Computed values

| compound | symmetry | case | functional | calculated band gap [eV] |
|---|---|---|---|---|
| Ba$_3$Br$_4$EuF$_4$ | P4mm | - | HSE06 | 3.30 |
| MgO$_4$RhSc | Imma | - | r²SCAN | 1.38 |
| Ag$_4$Au$_5$Sb | P3m1 | 8 GPa | HSE06 | 0.00 |
| Br$_3$CuIIn | P1 | - | r2SCAN+rVV10 | 1.46 |